DFT results

| Formula | Symmetry | Theory | Surface energy of the most stable facet and termination [J m-2] | Work function ϕ of the energetically favoured termination of the easiest-to-form crystal face [eV] |
|---|---|---|---|---|
| AgAsSe | Pnma | r2SCAN | 0.24 | 4.69 |
| Zr₃Zn₃N | Fd-3m | r2SCAN | 1.68 | 3.97 |
| YZrN₂ | R-3m | r2SCAN | 1.37 | 1.75 |
| Gd₂Pt₂Cd | P4/mbm | r2SCAN | 0.97 | 3.61 |